1. K<sub>2</sub>BaIrO<sub>4</sub> in I-4m2: r2SCAN0 net magnetisation 0.00 μB per formula unit
2. Ag2CdSiSeS3 in Pmn21: r2SCAN+rVV10 net magnetisation 0.00 μB per formula unit
3. MnCoGe<sub>4</sub> in I4/m: r2SCAN meta-GGA net magnetisation 0.92 μB per formula unit
4. Na<sub>4</sub>NiO<sub>4</sub> in C2/m: GGA-PBEsol (remark: another spin order may be lower) net magnetisation 2.00 μB per formula unit
5. MnFe<sub>2</sub>Pt<sub>2</sub>Ni in P4/mmm: vdW-DF2 (remark: not the ground state) net magnetisation 10.54 μB per formula unit
6. TiFe<sub>5</sub> in Cmmm: r2SCAN meta-GGA net magnetisation 10.46 μB per formula unit
7. ZnAlSbTe in Pca21: GGA-PBEsol net magnetisation 0.00 μB per formula unit
8. cristobalite-type phosphoryl nitride in I2<sub>1</sub>2<sub>1</sub>2<sub>1</sub>: GGA-PBE net magnetisation 0.00 μB per formula unit
9. PuIn2 in Fd-3m: WC (remark: another spin order may be lower) net magnetisation 5.89 μB per formula unit
10. Fe2Ge3 in P-4c2: vdW-DF-cx net magnetisation 0.00 μB per formula unit
11. Hf<sub>2</sub>Si<sub>3</sub> in Pmma: r2SCAN meta-GGA net magnetisation 0.00 μB per formula unit
12. K<sub>2</sub>Pa<sub>2</sub>S<sub>5</sub> in Cmce: r2SCAN+rVV10 net magnetisation 2.00 μB per formula unit
13. PdAuF<sub>6</sub> in P2<sub>1</sub>/c: r2SCAN meta-GGA net magnetisation 0.00 μB per formula unit
14. Ta3Nb3Fe7 in R3m: optB86b-vdW (remark: another spin order may be lower) net magnetisation 7.17 μB per formula unit
15. K<sub>3</sub>CrO<sub>4</sub> (potassium chromate(V)) in I-42m: HSE06 hybrid DFT (remark: other calculations of this phase find no net moment) net magnetisation 1.00 μB per formula unit
16. beta-gallium sesquiselenide in Cc: HSE06 hybrid DFT net magnetisation 0.00 μB per formula unit
17. SnSiF<sub>6</sub> in C2/c: r2SCAN+rVV10 net magnetisation 0.00 μB per formula unit
18. SmAu₂Ge₂ in I4/mmm, No. 139: PBEsol+SOC (remark: other calculations of this phase find no net moment) net magnetisation 5.68 μB per formula unit
19. Fe<sub>3</sub>Mn<sub>2</sub>PdNi<sub>6</sub> in Pmm2: r2SCAN meta-GGA (remark: another spin order may be lower) net magnetisation 19.83 μB per formula unit
20. TaFeB3 in Cmcm: GGA-PBE (remark: other calculations of this phase find no net moment) net magnetisation 0.56 μB per formula unit
21. IrPdGe in Pnma: r2SCAN meta-GGA net magnetisation 0.00 μB per formula unit
22. AgAsF6 in Fm-3m: r2SCAN+rVV10 net magnetisation 0.00 μB per formula unit
23. InVO<sub>4</sub> (indium orthovanadate) in P-1: r2SCAN meta-GGA net magnetisation 0.00 μB per formula unit
24. LuMn<sub>2</sub>Sn<sub>2</sub> in I4/mmm: HISS (remark: not the ground state) net magnetisation 0.00 μB per formula unit
25. Mn5Fe2S8 in I-4m2: r2SCAN+rVV10 net magnetisation 5.00 μB per formula unit
26. D022 TaPt<sub>3</sub> in I4/mmm: r2SCAN meta-GGA net magnetisation 0.00 μB per formula unit
27. CuWO<sub>3</sub>F<sub>2</sub> in P2<sub>1</sub>/m: PBEsol+U (remark: other calculations of this phase find no net moment) net magnetisation 1.00 μB per formula unit
28. LiTaW3S8 in P63/mmc: r2SCAN meta-GGA net magnetisation 0.00 μB per formula unit
29. CrWO<sub>6</sub> in P-1: r2SCAN+U+rVV10 net magnetisation 0.00 μB per formula unit
30. CuCdAlS<sub>3</sub> in Cm: r2SCAN+rVV10 net magnetisation 0.00 μB per formula unit
31. RbTl<sub>2</sub>TiBr<sub>6</sub> in P-1: r2SCAN+U+rVV10 net magnetisation 1.0 μB per formula unit
32. LiCaRhCl6 in R3: r2SCAN meta-GGA net magnetisation 0.00 μB per formula unit